Computed values

Ga₄GeSb₂Te (space group No. 121) was studied in r2SCAN+rVV10, where its net moment equals 0.00 μB/formula unit. Within DFT (r2SCAN), CaSnN₂ (space group No. 227) is found to have a net moment of 0.00 μB/formula unit. Ba₃Si₄Te (space group No. 62) was studied in DFT (r2SCAN), where its net moment equals 0.00 μB/formula unit. Within DFT (r2SCAN), Cs₈Hg₇RhH₈F₄₈ (space group No. 8) (remark: the magnetic order is undecided) is found to have a net moment of 1.91 μB/formula unit. Ga₄V₂O₉ (space group No. 165) was studied in r2SCAN+U, where its net moment equals 0.00 μB/formula unit. Ti₂AgH₂ (space group No. 139) was studied in rev-vdW-DF2, where its net moment equals 0.00 μB/formula unit. Ti₃Pt₄C₂ (space group No. 166) was studied in DFT (r2SCAN), where its net moment equals 0.00 μB/formula unit. Within DFT (PBE), CeAu₄In₂ (space group No. 139) is found to have a net moment of 0.00 μB/formula unit.